Formula	Space group	Functional	Result
Ca2BCF3	No. 54	r2SCAN+rVV10	cell volume V 684.3 Å³; number of atoms in the cell 56
silver copper zirconium sulfide (AgCuZrS3)	No. 63	PET-OMat-S (machine-learned potential)	unit cell volume 450.4 Å³; number of atoms in the cell 24
gallium aluminum phosphide (Ga2AlP3)	No. 156	DFT (r2SCAN)	volume of the conventional unit cell (6 atoms) 123.4 Å³; volume per atom 20.56 Å³
RbPbBr2I	P4/mmm	DFT-PBE	volume of the conventional unit cell (5 atoms) 228.7 Å³
SrPt2 intermetallic	No. 227	DFT-PBE	unit-cell volume 489.5 Å³; number of atoms in the cell 24
cadmium tin antimonide (CdSnSb2)	No. 160	DFT-PBE	volume of the conventional unit cell (hexagonal axes, 12 atoms) 443.4 Å³; volume per atom 36.95 Å³
Cu4RuAl5 intermetallic	No. 123	AM05	cell volume 129.9 Å³; number of atoms in the cell 10
Al2STe2	No. 44	DFT-PBEsol	volume of the unit cell (10 atoms) 284.0 Å³; volume per atom 28.40 Å³
Pd9InSb2	P4/mmm	DFT (r2SCAN)	volume of the unit cell (Z = 1) 193.6 Å³
lithium tungsten oxide (LiW4O8)	No. 81	DFT (r2SCAN)	volume of the conventional unit cell 136.1 Å³; number of atoms in the cell 13
LiInO2	I41/amd	DFT-PBEsol	cell volume V (Z = 4) 174.4 Å³
SrSbO3	No. 12	DFT (r2SCAN)	volume of the unit cell (20 atoms) 286.6 Å³
alpha-bismuth orthotantalate	-	r2SCAN+rVV10	unit cell volume (24 atoms) 328.1 Å³
Ti3Mo2Cu5 intermetallic	No. 156	EAM (force field)	volume of the conventional unit cell (Z = 1) 151.3 Å³
VMoS2Se2	No. 187	r2SCAN+rVV10	cell volume (6 atoms) 114.8 Å³; volume per atom 19.14 Å³
lithium iron phosphide (Li2Fe12P7)	No. 174	DFT-PBE	unit-cell volume 241.7 Å³; number of formula units Z 1